- M'-LuTaO4 (P2/c): DFT-PBEsol unit cell volume (Z = 2) 141.6 Å³
- NdAs2O4Cl (P4/mmm): BEEF-vdW unit cell volume (Z = 1) 121.7 Å³
- rhombohedral NaPb2PuO6 (R3): DFT (r2SCAN) unit cell volume (hexagonal axes) 456.0 Å³, number of atoms in the cell 30
- tetragonal Nb7Sn (I4/mmm): hybrid DFT (HSE06) unit cell volume (Z = 2) 292.9 Å³
- β-MgPd3: DFT (r2SCAN) unit cell volume (Z = 1) 60.72 Å³, volume per atom 15.18 Å³
- MgBeC (R3m): vdW-DF3-opt2 unit cell volume (hexagonal axes, Z = 3) 94.23 Å³
- trigonal PbHgSe2 (P3m1): rVV10 unit cell volume 141.3 Å³, number of formula units Z 1, volume per atom 35.33 Å³
- Ti2(CN2)N2 (Immm): DFT (r2SCAN) unit cell volume 173.5 Å³, number of formula units Z 2
- CdPbSSe (R3m): DFT-PBEsol unit cell volume (hexagonal axes) 286.6 Å³, number of formula units Z 3
- orthorhombic Rb2SiAs2 (Ibam): DFT-PBE unit cell volume 669.6 Å³, number of atoms in the cell 20, volume per atom 33.48 Å³
- rhombohedral KGdTe2 (R-3m): PET-OMat-S (machine-learned potential) unit cell volume (hexagonal axes, 12 atoms) 445.4 Å³
- Ba2LaSbO6 (Fm-3m): DFT-PBEsol unit cell volume 641.9 Å³, number of atoms in the cell 40, volume per atom 16.05 Å³
- orthorhombic Li2Cu3Ni3 (Fmmm): hybrid DFT (HSE06) unit cell volume 360.1 Å³, number of atoms in the cell 32, volume per atom 11.25 Å³
- YAg2GaS4 (I-4): MACE-MPA-0 (machine-learned potential) unit cell volume (16 atoms) 396.4 Å³
- orthorhombic MgY2O4 (Imma): hybrid DFT (HSE06) unit cell volume 390.0 Å³, number of atoms in the cell 28, volume per atom 13.93 Å³
- monoclinic In2PSb (Cm): DFT-PBEsol unit cell volume 474.8 Å³, number of formula units Z 4, volume per atom 29.67 Å³